DFT results

crystal  space group  method  remark  result
Co6Ni3In14  C222  DFT (LDA)  -  D_calc 8.92 g cm⁻³; signed distance to the hull of all other phases (positive above) 98 meV atom⁻¹; Fermi-level density of states 0.96 per eV per atom
melt-quenched amorphous In2O3–ZnO (39.9 mol% In2O3, 60.1 mol% ZnO)  -  r²SCAN+rVV10  a learned potential made the glass  material density 6.41 g cm⁻³
scandium indium sulfide (ScIn3S6)  I4_1/amd  r²SCAN+rVV10  -  D_calc 4.13 g cm⁻³; signed distance to the hull of all other phases (positive above) 26 meV atom⁻¹; cohesive energy of the solid 4.17 eV atom⁻¹
In4As2S3  Cmc2_1  r²SCAN+rVV10  -  D_calc 4.68 g cm⁻³; signed distance to the hull of all other phases (positive above) 59 meV atom⁻¹; cohesive energy of the solid 3.41 eV atom⁻¹
scandium tantalum oxide (Sc11Ta3O24)  P1  DFT (r2SCAN)  -  D_calc 5.47 g cm⁻³; signed distance to the hull of all other phases (positive above) 5 meV atom⁻¹; cohesive energy of the solid 7.26 eV atom⁻¹
PdThS2  P3m1  rev-vdW-DF2  -  D_calc 7.33 g cm⁻³; signed distance to the hull of all other phases (positive above) 143 meV atom⁻¹
TaWMo4CoIr  Pmm2  DFT (r2SCAN)  -  D_calc 13.59 g cm⁻³; mean NN distance 2.533 angstrom; a-axis length 4.929 angstrom; b lattice parameter 4.946 angstrom; lattice constant c 5.012 angstrom; average Co-site bond length (12 nearest neighbors) 2.769 angstrom
cesium uranium tungsten oxide (Cs2UW3O12)  P2/m  r²SCAN+U  -  D_calc 7.01 g cm⁻³
MgZnSiO4  Pnma  DFT (r2SCAN)  -  D_calc 4.13 g cm⁻³; signed distance to the hull of all other phases (positive above) 27 meV atom⁻¹; cohesive energy of the solid 5.37 eV atom⁻¹
HfFe4Ge2  P42/mnm  DFT (r2SCAN)  -  D_calc 9.30 g cm⁻³; signed distance to the hull of all other phases (positive above) 97 meV atom⁻¹; cohesive energy of the solid 4.87 eV atom⁻¹; Fermi-level density of states 0.62 per eV per atom
Cu2Al2Se3S  C2  DFT (r2SCAN)  -  D_calc 4.50 g cm⁻³; signed distance to the hull of all other phases (positive above) 4 meV atom⁻¹; cohesive energy of the solid 3.99 eV atom⁻¹
neodymium iron silicide (NdFeSi)  P4/nmm  DFT (r2SCAN)  -  D_calc 6.42 g cm⁻³; signed distance to the hull of all other phases (positive above) 67 meV atom⁻¹; Fermi-level density of states 0.68 per eV per atom
Ag2ScInS4  I-4  r²SCAN+rVV10  -  D_calc 4.35 g cm⁻³; signed distance to the hull of all other phases (positive above) 90 meV atom⁻¹; cohesive energy of the solid 4.08 eV atom⁻¹
amorphous Sb27Ge17Se56  -  r²SCAN+rVV10  a learned potential made the glass  material density 4.999 g cm⁻³; Young's modulus E 21.623 GPa; average coordination number 2.683; mean nearest-neighbour bond distance 2.562 angstrom; formation energy -0.160 eV atom⁻¹
CdYAuGa intermetallic  F-43m  DFT (r2SCAN)  -  D_calc 9.477 g cm⁻³; mean NN distance 2.986 angstrom; a-axis length 6.896 angstrom; average Cd-site bond length (8 nearest neighbors) 2.986 angstrom
palladium silicide (PdSi64)  P-43m  DFT (r2SCAN)  -  D_calc 2.43 g cm⁻³; signed distance to the hull of all other phases (positive above) 27 meV atom⁻¹; cohesive energy of the solid 4.65 eV atom⁻¹
Ga3AlAsP3  Pmm2  DFT (r2SCAN)  -  D_calc 4.011 g cm⁻³; mean NN distance 2.373 angstrom; a-axis length 3.896 angstrom; b lattice parameter 7.795 angstrom; lattice constant c 5.508 angstrom; average P-site bond length (4 nearest neighbors) 2.370 angstrom
strontium scandium oxide (Sr3Sc4O9)  R3  DFT (r2SCAN)  -  D_calc 4.45 g cm⁻³; signed distance to the hull of all other phases (positive above) 39 meV atom⁻¹; cohesive energy of the solid 6.47 eV atom⁻¹
zirconium mercury antimonide (Zr10Hg3Sb3)  P-62m  DFT (r2SCAN)  -  D_calc 8.72 g cm⁻³; signed distance to the hull of all other phases (positive above) -2 meV atom⁻¹; cohesive energy of the solid 4.65 eV atom⁻¹; Fermi-level density of states 0.48 per eV per atom
CsH2PO3S  Cm  hybrid DFT (HSE06)  -  D_calc 2.957 g cm⁻³; mean NN distance 1.542 angstrom; a-axis length 6.789 angstrom; b lattice parameter 6.507 angstrom; lattice constant c 6.473 angstrom; β (conventional cell) 105.0 deg
melt-quenched amorphous In2O3–ZnO–Ga2O3 (41.4 mol% In2O3, 43.8 mol% ZnO, 14.8 mol% Ga2O3)  -  r²SCAN+rVV10  a learned potential made the glass  material density 6.245 g cm⁻³; Young's modulus E 101.121 GPa; average cation CN 4.992; mean nearest-neighbour bond distance 2.068 angstrom; formation energy -1.757 eV atom⁻¹
LaRh3Ge2  P63/mmc  DFT (r2SCAN)  -  D_calc 9.28 g cm⁻³; signed distance to the hull of all other phases (positive above) 125 meV atom⁻¹; cohesive energy of the solid 5.45 eV atom⁻¹; Fermi-level density of states 0.51 per eV per atom
BaInCr2O8  P-3  r²SCAN+U  -  D_calc 4.38 g cm⁻³
BaCoO2  P3121  r²SCAN+U  -  D_calc 5.63 g cm⁻³; signed distance to the hull of all other phases (positive above) -2 meV atom⁻¹